formula & symmetry & observed & method & result \\
\hline
LaAlO3 & P63/mmc & La2Al2O6 (R-3c): formation enthalpy = -3588 kJ/mol (298 K) & SevenNet-0 (machine-learned potential) & formation energy -3.1 eV/atom \\
GeNi$_5$Ti & P4/mmm, no. 123 & - & r2SCAN & abs(C$_Q$) for Ge 8.57 MHz; highest nuclear quadrupole resonance frequency of germanium 1.43 MHz \\
AlKMo$_2$O$_8$ & P$\bar{3}$m1, no. 164 & - & r2SCAN+rVV10 & shear modulus of elasticity 32 GPa; tensile modulus 80 GPa \\
Ta6PdGa & Pm-3 & - & PBEsol & formation energy -0.1 eV/atom \\